DFT results

orthorhombic K2Ag2ZrSe4 (potassium silver zirconium selenide) (C222) was studied in r²SCAN+rVV10, where its C44 equals 3.7 GPa, its C55 equals 13.4 GPa and its C66 equals 5.7 GPa. orthorhombic aluminum niobate (Pnc2) was studied in r²SCAN, where its C44 equals 69.2 GPa, its C55 equals 57.6 GPa and its C66 equals 111 GPa. Within r²SCAN+rVV10, monoclinic C12H8CuN4O2 (P21) is found to have a C11 of 22.5 GPa, a C12 of 9.4 GPa, a C13 of 27.0 GPa, a C22 of 19.4 GPa, a C23 of 10.5 GPa and a C33 of 68.9 GPa. Within r²SCAN+rVV10, monoclinic GeLa6Sb2Te3 (C2/m) is found to have a C44 of 62.6 GPa, a C55 of 26.8 GPa, a C66 of 22.5 GPa, a C15 of 18.8 GPa, a C25 of -9.6 GPa and a C35 of -7.2 GPa.